Calculations on AuCu2GaS4 [C2, No. 5] with GAM (remark: doubtful: it includes the strain energy of another functional's geometry) yield an energy relative to the I-42m order of -0.055 meV/atom.